First-principles data

Within r²SCAN, Mn4O12PrSr3 in Amm2 (remark: 4f moments left out) is found to have a magnetic moment of 0.00 Bohr magnetons per atom. Within r²SCANh, RbMg8Se8Br in Pm is found to have a magnetic moment of 0.00 Bohr magnetons per atom. Within r²SCAN+U, Co2FeO12Sb3 in P21/c is found to have a magnetic moment of 0.00 Bohr magnetons per atom. Within r²SCAN, FeNbP in Pnma is found to have a magnetic moment of 0.00 Bohr magnetons per atom. ordered InSe0.5S0.5 in R3m was studied in optB86b-vdW, where its magnetic moment equals 0.00 Bohr magnetons per atom. CuH2Pd in R-3m was studied in r²SCAN, where its magnetic moment equals 0.00 Bohr magnetons per atom. Within r²SCAN, Au3KTe2 in C2/m is found to have a magnetic moment of 0.00 Bohr magnetons per atom. Within r²SCAN, BaBr2Cl4 in I422 is found to have a magnetic moment of 0.00 Bohr magnetons per atom. H4O2P2 in P21 was studied in r²SCAN+D4, where its magnetic moment equals 0.00 Bohr magnetons per atom. BaFH4LiNa2 in I4/mcm was studied in r²SCAN+rVV10, where its magnetic moment equals 0.00 Bohr magnetons per atom. Within r²SCAN, CdCl2-type nickel bromide is found to have a magnetic moment of 0.00 Bohr magnetons per atom. Within HSE06, Cu2Na3Se4Y in Pmma is found to have a magnetic moment of 0.00 Bohr magnetons per atom. Bi2Br3F3 in C2/m was studied in PBE, where its magnetic moment equals 0.00 Bohr magnetons per atom. 2H-molybdenum disulfide was studied in r²SCAN+D4, where its magnetic moment equals 0.00 Bohr magnetons per atom. Within r²SCAN, Hg2GeS4 in I-42m is found to have a magnetic moment of 0.00 Bohr magnetons per atom. Within r²SCAN+rVV10, Br6CaCd2 in P-31m is found to have a magnetic moment of 0.00 Bohr magnetons per atom. Within HSE06, Mg6S9Y2 in C2/m is found to have a magnetic moment of 0.00 Bohr magnetons per atom. U2TiO6 in C2/c was studied in r²SCAN (remark: the magnetic order is undecided), where its magnetic moment equals 0.44 Bohr magnetons per atom. Within PBE, Br3RbYb in Pnma is found to have a magnetic moment of 0.00 Bohr magnetons per atom. Within r²SCAN+U, Mn2NaO12Pd4 in P2/m (remark: the magnetic order is undecided) is found to have a magnetic moment of 0.37 Bohr magnetons per atom. Within r²SCAN+rVV10, BiISr in I4/mmm is found to have a magnetic moment of 0.00 Bohr magnetons per atom. Within r²SCAN, Pd3Te2 in Cmcm is found to have a magnetic moment of 0.00 Bohr magnetons per atom. AsO3Y in Pnma was studied in r²SCAN, where its magnetic moment equals 0.00 Bohr magnetons per atom. BaPt2Ra3 in R3m was studied in r²SCAN, where its magnetic moment equals 0.00 Bohr magnetons per atom.